First-principles data

formula & symmetry & functional & remark & result \\
\hline
ZnSnAs2 & Cm & r2SCAN meta-GGA & - & conventional cell volume (Z = 2) 202.5 Å³; volume per atom 25.31 Å³ \\
ZrHfAsP & P-6m2, no. 187 & r2SCAN meta-GGA & - & unit-cell volume 152.7 Å³; number of formula units Z 2 \\
Pd2Au3 & Immm, no. 71 & SevenNet-0 (machine-learned potential) & - & cell volume V 170.6 Å³; number of formula units Z 2; volume per atom 17.06 Å³ \\
Ru2BaSb2 & I4/mmm, no. 139 & HSE06 hybrid DFT & - & cell volume (10 atoms) 238.8 Å³; volume per atom 23.88 Å³ \\
PdNb3 & P4/mmm, no. 123 & TPSS & - & volume of the conventional unit cell 68.32 Å³; number of atoms in the cell 4; volume per atom 17.08 Å³ \\
C7H8O & P21, no. 4 & rVV10 & - & unit cell volume 285.9 Å³; number of formula units Z 2 \\
MoSSe & P3m1 & PET-OMAD-S+D3(BJ) (machine-learned potential) & - & conventional cell volume 209.2 Å³; number of atoms in the cell 12 \\
vacancy-ordered double perovskite cesium hexachloroplumbate(IV) & Fm-3m, no. 225 & DFT (PBE) & - & cell volume V 1261 Å³; number of atoms in the cell 36; volume per atom 35.04 Å³ \\
Si3C & P3m1 & GFN1-xTB (tight binding) & - & unit cell volume (4 atoms) 65.14 Å³ \\
SnPdSc & P-62m, no. 189 & DFT (PBEsol) & - & unit-cell volume (Z = 3) 170.3 Å³ \\
K6OS2 & P21/c, no. 14 & r²SCAN+rVV10 & - & unit cell volume (18 atoms) 529.6 Å³; volume per atom 29.42 Å³ \\
Mn3Sc5Ca & P-1, no. 2 & r2SCAN meta-GGA & - & unit cell volume 831.2 Å³; number of atoms in the cell 36 \\
molybdenum pentafluoride & C2/m, no. 12 & RPBE & it relaxed far from the starting structure & conventional cell volume (Z = 8) 1054 Å³ \\
Al2Ga4MnTa & P-4m2, no. 115 & r2SCAN meta-GGA & - & unit cell volume (Z = 2) 245.0 Å³ \\
Ti16Zn15PbO48 & R3, no. 146 & r²SCANh & - & volume of the unit cell (hexagonal axes, Z = 3) 2479 Å³; volume per atom 10.33 Å³ \\
BiLuNaI & P4/mmm, no. 123 & DFT (PBE) & - & unit cell volume (4 atoms) 125.7 Å³ \\
VTiNb2O8 & Cmm2, no. 35 & DFT (PBEsol) & - & unit cell volume 262.7 Å³; number of atoms in the cell 24 \\
TiWS3Se & P3m1, no. 156 & GFN1-xTB (tight binding) & - & cell volume V 103.7 Å³; number of formula units Z 1 \\
Mo3Si4C7 & R3m & SevenNet-0 (machine-learned potential) & - & unit-cell volume (hexagonal axes) 477.8 Å³; number of formula units Z 3 \\
HfTeO5 & P-1, no. 2 & r2SCAN meta-GGA & - & cell volume V 169.0 Å³; number of atoms in the cell 14 \\
ferroelectric sodium nitrite & - & DFT (PBEsol) & - & volume of the unit cell (Z = 2) 106.1 Å³ \\
Hf2CuGa5 & P4/mmm & r2SCAN meta-GGA & - & cell volume (8 atoms) 128.4 Å³; volume per atom 16.05 Å³ \\
MgNi12Si3 & P4/mmm, no. 123 & r2SCAN meta-GGA & - & cell volume V 171.4 Å³; number of formula units Z 1 \\
Cu2La & P6/mmm, no. 191 & r2SCAN meta-GGA & - & unit cell volume 61.87 Å³; number of formula units Z 1; volume per atom 20.62 Å³ \\
RbAuSiH6 & P1 & r2SCAN meta-GGA & - & volume of the conventional unit cell (Z = 1) 141.4 Å³ \\
CoPtNi5 & R3m & EAM (force field) & - & unit cell volume (hexagonal axes) 240.8 Å³; number of formula units Z 3; volume per atom 11.47 Å³ \\
AlYB & Cmcm, no. 63 & DFT (PBEsol) & - & volume of the conventional unit cell (Z = 4) 204.8 Å³; volume per atom 17.07 Å³ \\
MoTa4 & C2/m, no. 12 & PET-OMAD-S (machine-learned potential) & - & unit cell volume (Z = 2) 171.4 Å³ \\
Li2F & P-3m1, no. 164 & DFT (PBEsol) & - & unit cell volume (3 atoms) 35.47 Å³ \\
ordered In0.5Ga0.5N & P3m1, no. 156 & GFN1-xTB (tight binding) & - & unit cell volume (4 atoms) 59.91 Å³; volume per atom 14.98 Å³ \\
Ti3Ni & Pm-3n & r2SCAN meta-GGA & - & unit cell volume (8 atoms) 119.4 Å³ \\
YBa7F17 & F-43m, no. 216 & r2SCAN meta-GGA & - & conventional cell volume 1814 Å³; number of formula units Z 4 \\